{"formula": "Ca3MoO6", "sg": "P21/c", "xc": "HSE06", "cell volume (Z = 2) [Å³]": 255.2, "volume per atom [Å³]": 12.76}
{"formula": "intermetallic TaTiRu2", "sg": "#123", "xc": "PET-OMat-S (machine-learned potential)", "cell volume (Z = 1) [Å³]": 61.06}
{"formula": "intermetallic Ca3PdAg2", "sg": "#123", "xc": "r²SCAN", "cell volume (Z = 1) [Å³]": 142.8}
{"formula": "HfTiZn4", "sg": "Pmmm", "xc": "SevenNet-l3i5 (machine-learned potential)", "cell volume [Å³]": 97.29, "number of formula units Z": 1, "volume per atom [Å³]": 16.21}